Simulation summary

1. orthorhombic Rb2NaI3 (Immm): r2SCAN shifted to the HSE06 gap + spin-orbit coupling lowest photon energy with direct absorption coefficient α_dir ≥ 1 μm⁻¹ 4.41 eV, computed onset energy in excess of the band gap Eg 0.06 eV, lowest photon energy with direct absorption coefficient α_dir ≥ 10 μm⁻¹ 5.57 eV, absorption coefficient at 589 nm from direct transitions 0.00 per μm, ideal solar cell efficiency for a 0.5 μm thick absorber with direct absorption only 0.0 %
2. tetragonal Y2Pt4AuSi3 (P-4m2): r²SCAN Y-site Vzz 5.58 ×10²¹ V/m², (Vxx − Vyy)/Vzz at the Y site 0.23
3. LaAsS (I4/mmm): r²SCAN free-carrier plasma energy without interband screening 4.89 eV, lowest principal unscreened plasma frequency 0.25 eV, position of the lowest plasmon resonance 15.92 eV, negative of the ratio of the real to the imaginary part of the permittivity at 633 nm 0.08, solar-weighted absorptance of an optically thick sample 47 %
4. orthorhombic RuSbAs (Pmn2_1), mobile electrons: HSE06 + spin-orbit coupling 900 K Seebeck coefficient when doped to 1e+19 carriers per cubic centimeter -406 μV/K, 900 K Seebeck coefficient when doped to 1e+20 carriers per cubic centimeter -266 μV/K, 900 K Seebeck coefficient when doped to 1e+21 carriers per cubic centimeter -113 μV/K
5. trigonal FeNiGa (P3m1): r²SCAN ρλ along the worst axis 11.6 ×10⁻¹⁶ Ω m², transport spin polarization Pt 89 %
6. triclinic AgCr(PO4)2 (P-1): r2SCAN+U per-axis rms displacement of Ag atoms from equilibrium at 0 K 0.043 angstrom, per-axis rms displacement of Cr atoms from equilibrium at 0 K 0.037 angstrom, per-axis rms displacement of P atoms from equilibrium at 0 K 0.040 angstrom, per-axis rms displacement of O atoms from equilibrium at 0 K 0.057 angstrom
7. cubic Th3Bi4 (I-43d), evaluated at temperature T = 600 K: r2SCAN+rVV10 median phonon mean free path for heat conduction 10 nm, v_median of heat-carrying phonons 1.6 km/s, median relaxation time τ of the heat carriers 7.0 ps
8. tetragonal La4YGa5 (P4/mmm): r²SCAN Y-site Vzz 2.99 ×10²¹ V/m², (Vxx − Vyy)/Vzz at the Y site 0.00
9. monoclinic Ag2CuFeF7 (C2/c): r2SCAN+U mean net atomic charge of Ag from Bader analysis 0.82 e, mean net atomic charge of Cu from Bader analysis 1.45 e, mean net atomic charge of Fe from Bader analysis 2.14 e, mean net atomic charge of F from Bader analysis -0.75 e
10. orthorhombic Ba2ZnSbS5 (Cmc2_1): r2SCAN+rVV10 average Bader volume per Ba atom 25.7 Å^3, average Bader volume per Zn atom 13.6 Å^3, average Bader volume per Sb atom 18.1 Å^3, average Bader volume per S atom 28.9 Å^3
11. orthorhombic YNbON2 (Pmc2_1): HSE computed smallest direct gap 2.46 eV, computed Eg (with SOC) 2.19 eV
12. Ni2Mn3Cr(PO4)6 (P1): HSE computed electronic band gap 2.06 eV
13. (001)-oriented orthorhombic Pt6Cu5Sb surface (Immm), thickness t = 5.9 Å: r2SCAN+SOC (remark: doubtful: it includes the strain energy of another functional's geometry) γ_surf 2.11 J m-2
14. Ti2CS MAX phase: r²SCAN position of the reflectivity dip 440 nm, reflectance at the dip 33 %
15. cubic TiN(100) grown on trigonal Te(10-10): r2SCAN+rVV10 shortest nearest-neighbour distance across the interface 2.86 angstrom, interface dipole potential step ΔV -1.73 eV
16. monoclinic C5H6CoO4 (P2/c): r2SCAN+rVV10 average Bader volume per Co atom 11.1 Å^3, average Bader volume per H atom 6.1 Å^3, average Bader volume per C atom 7.1 Å^3, average Bader volume per O atom 15.5 Å^3
17. CsMgPdCl6 (C2): HSE computed electronic band gap 1.84 eV
18. glaserite K3Na(SO4)2: r²SCAN phonon cutoff frequency 1245 cm^-1, highest Γ-point LO phonon wavenumber 1245 cm^-1, average phonon frequency 414 cm^-1, Debye temperature from the mean lattice vibrational frequency 794 K, widest phononic band gap 360 cm^-1, vibrational zero-point energy 76.9 meV per atom
19. amorphous B2O3-Al2O3 (31 mol% Al2O3, balance B2O3): r²SCAN (remark: a learned potential made the glass) static dielectric constant 4.778
20. Rb2NpI4Br2 (C2/m): r2SCAN+U E_hull 18 meV per atom, mass per unit volume 4.57 g/cm³
21. Sr3Pd4Sb4 (Immm): r2SCAN+rVV10 interband part of Im ε(ω) at a photon energy of 3 eV 8.0, interband part of Im ε(ω) at a photon energy of 5 eV 6.8
22. Bi3ZrNbO9 (P21): r²SCAN E_hull 5 meV per atom, cohesive energy of the solid 5.43 eV per atom, mass per unit volume 7.95 g/cm³, DFT+SOC formation energy -2.145 eV per atom
23. ScPd3Sn (Cmcm): r²SCAN CIELAB lightness L* 73, CIELAB red-green coordinate a* 2, b* value 3, CIE 1976 a,b chroma 3
24. tetragonal Cr2RuRh9 (P4/mmm): r²SCAN computed electronic band gap 0.00 eV